DFT results

When YNi4Ge (space group Cmmm) is calculated with PBEsol, the volume of the unit cell (12 atoms) is 162.4 Å³.

When KLaMnO$_{4}$ (space group P4/nmm) is calculated with PBE+U, the volume of the unit cell is 196.4 Å³ and the number of atoms in the cell is 14.